Computed values

At the r2SCAN+rVV10 level, monoclinic LuBr3 (lutetium bromide) in C2/m shows an in-plane conduction-band effective mass of 0.86 mₑ, a conduction-band density-of-states effective mass of 1.2 mₑ, an effective density of states at the conduction band edge at room temperature of 3.3e+19 per cm³, an energy offset of the second conduction band from the first of 0.23 eV, a hole effective mass of 1.6 mₑ and an in-plane hole effective mass m*_h,∥ of 4.0 mₑ.

According to r²SCAN, monoclinic Sn2Hf3S8 in C2/m has an in-plane conduction-band effective mass of 0.57 mₑ, a conduction-band density-of-states effective mass of 0.70 mₑ, an effective density of states at the conduction band edge at room temperature of 1.5e+19 per cm³, an energy offset of the second conduction band from the first of 0.55 eV, a hole effective mass of 0.55 mₑ and an in-plane hole effective mass m*_h,∥ of 0.58 mₑ.